Calculated properties

ErCo4B4 [P42/nmc] by DFT-PBE (remark: 4f moments left out) => net moment 0.00 μB per atom
cubic barium bismuth oxide [Fm-3m] by DFT-r2SCAN => net moment 0.00 μB per atom
Rb3CrCl5 [C2/c] by r2SCAN+U (remark: the magnetic order is undecided) => net moment 0.44 μB per atom
Li6Sb [R-3m] by DFT-r2SCAN => net moment 0.00 μB per atom